First-principles data

With r2SCAN+rVV10, we obtain for KNa3InBr5 (I4mm) a crystal density of 3.47 g/cm³ and an atomization energy per atom of 3.02 eV atom⁻¹.
Calculations on Li2HgSn (Fm-3m) with r2SCAN+rVV10 yield a magnetic moment per atom of 0.00 μ_B/atom.
With r2SCAN, we obtain for ScPt2Al (Pnma) a volume of 16.8 A^3/atom.
Calculations on NaAu3Te2 (R-3m) with r2SCAN yield a crystal density of 7.47 g/cm³, an energy relative to the most stable decomposition products of 58 meV per atom and an atomization energy per atom of 2.94 eV atom⁻¹.
Calculations on SrPt3Be2 (P6/mmm) with PBEsol yield a crystal density of 12.50 g/cm³ and a density of states at the Fermi level of 0.30 per eV per atom.
With HSE06, we obtain for BaGa2O4 (barium gallate) (Ama2) a calculated minimum direct band gap of 4.81 eV.
Calculations on Na4AsH (I41/a) with HSE06 yield a calculated band gap E_g of 1.63 eV.
Calculations on HgZn2Te3 (I-4m2) with vdW-DF-C09 yield a harmonic average of the effective mass of holes over crystal directions of 0.091 m_0.
With r2SCAN+rVV10, we obtain for Sr2Sb2O2Se3 (C2/m) an enthalpy of formation of -1.71 eV atom⁻¹.
With PBEsol, we obtain for Ruddlesden-Popper strontium orthotitanate (uniaxially strained by -0.5% along [001]) an average Poisson strain of 0.133 %.
With r2SCAN+U, we obtain for Ba2MnFeO6 (Fm-3m) a magnetic moment per atom of 0.79 μ_B/atom.
With r2SCAN, we obtain for Ca4Ga2As2S3 (P63/mmc) a volume of 23.0 A^3/atom.
With RPBE against the same mixture, we obtain for LiRuIn2 (Fm-3m) (compare: mixture) a RPBE energy relative to the mixture of competing phases of 64 meV per atom.
Calculations on B2NP (P3m1) (+3.6% shear strain between [11-20] and [1-100]) with PBEsol yield a nearest-neighbor distance averaged over all atoms of 1.675 angstrom, a min. B–1NN distance of 1.590 angstrom and a longest B bond length in the first coordination shell of 1.783 angstrom.
Calculations on GaAl2NSb2 (Cm) with PBEsol yield a Debye temperature from elastic constants of 321.8 K.
Calculations on BaBC7 (P-6m2) with r2SCAN yield a crystal density of 3.29 g/cm³, an atomization energy per atom of 7.02 eV atom⁻¹ and a density of states at the Fermi level of 0.21 per eV per atom.
Calculations on normal spinel magnesium indium sulfide with r2SCAN+rVV10 yield a crystal density of 4.07 g/cm³, an energy relative to the most stable decomposition products of -10 meV per atom and an atomization energy per atom of 3.83 eV atom⁻¹. As measured, it has a density of 4.132 g/cm³ (spinel, X-ray density).
Calculations on ZrTi2O6 (Imma) with r2SCAN yield an enthalpy of formation of -3.42 eV atom⁻¹.
With PBEsol, we obtain for NiAgRu2 (P4/mmm) a volume of 13.4 A^3/atom.
With PBEsol, we obtain for Li3Ga2 (R-3m) a basal-plane ρ_e-ph at 300 K of 10.49 uOhm cm, a phonon contribution to the c-axis resistivity at 300 K of 14.66 uOhm cm, an e-ph coupling constant of 0.345 and a mean free path of electrons at 300 K of 13.36 nm.
With r2SCAN, we obtain for Li5CuN2 (P6/mmm) a crystal density of 2.43 g/cm³ and an atomization energy per atom of 3.09 eV atom⁻¹.
With HSE06@PBE, we obtain for Mg3NF3 (Pm-3m) a calculated band gap E_g of 5.25 eV.
Calculations on LaSCl (P4/nmm) with HSE06@PBE yield a calculated band gap E_g of 4.39 eV.
With PBE, we obtain for MgAg5 (P-3m1) a crystal density of 8.58 g/cm³, an energy relative to the most stable decomposition products of 77 meV per atom, an atomization energy per atom of 2.39 eV atom⁻¹ and a density of states at the Fermi level of 0.28 per eV per atom.